Simulation summary

YSc<sub>3</sub>O<sub>6</sub> [P2<sub>1</sub>/m, monoclinic], chromium on the scandium site (Cr<sub>Sc</sub>) | the study of a defect (r²SCAN, against HSE06's band edges) | formation energy of the defect with the Fermi level at mid-gap, under growth conditions that favour it 0.25 eV
BaLaS<sub>2</sub>F [P4/nmm, tetragonal] | r²SCAN+rVV10 | electron band mass 0.51 m0